Within r²SCAN+D3(BJ), BiAuH4 (space group Cmmm, #65) is found to have a volume of the conventional unit cell (Z = 2) of 151.7 Å³ and a volume per atom of 12.64 Å³. Within rev-vdW-DF2, Sb2Se2Te (space group R-3m, #166) is found to have a cell volume (hexagonal axes) of 432.5 Å³, a number of formula units Z of 3 and a volume per atom of 28.83 Å³. Within rVV10, ScBrI2 (space group Cm) is found to have a cell volume (8 atoms) of 329.8 Å³. Within DFT-r2SCAN, Pd7Fe5 (space group C2/m, #12) is found to have a conventional cell volume (Z = 2) of 335.8 Å³ and a volume per atom of 13.99 Å³. Within DFT-PBEsol, TlCr3B4 (space group Pmmm, #47) is found to have a unit cell volume (Z = 1) of 77.47 Å³ and a volume per atom of 9.684 Å³. Within r²SCAN+rVV10, half-Heusler LuPtSb (space group F-43m) is found to have a unit cell volume of 270.4 Å³ and a number of formula units Z of 4. Within MS2, hP12-WB2 (space group P63/mmc) is found to have a cell volume V (Z = 4) of 108.5 Å³. Rb4OBr2 (space group I4/mmm) was studied in DFT-PBEsol, where its cell volume V (14 atoms) equals 498.2 Å³. Within DFT-r2SCAN, cubic PbCsCl3 is found to have a cell volume of 183.1 Å³, a number of atoms in the cell of 5 and a volume per atom of 36.62 Å³. Within DFT-r2SCAN, ScAl2InO6 (space group R3) is found to have a volume of the conventional unit cell (hexagonal axes) of 299.5 Å³, a number of atoms in the cell of 30 and a volume per atom of 9.983 Å³. Within DFT-r2SCAN, HfSc2BaO6 (space group R3, #146) is found to have a unit cell volume (hexagonal axes) of 400.7 Å³, a number of formula units Z of 3 and a volume per atom of 13.36 Å³. commensurate CDW 1T-TaSe2 (space group P-1) was studied in r²SCAN+rVV10, where its unit cell volume equals 871.7 Å³ and its number of atoms in the cell equals 39.